{"formula": "tetragonal lead(II) tellurite", "xc": "a fit to the RPA's screening (on r²SCAN's bands)", "range-separation parameter μ [Å⁻¹]": 1.29}
{"formula": "HP-bismuth sesquioxide", "xc": "a fit to the RPA's screening (on r²SCAN's bands)", "range-separation parameter μ [Å⁻¹]": 1.32}
{"formula": "ZnCa4O5", "sg": "R-3m, rhombohedral", "xc": "a fit to the RPA's screening (on r²SCAN's bands)", "range-separation parameter μ [Å⁻¹]": 1.45}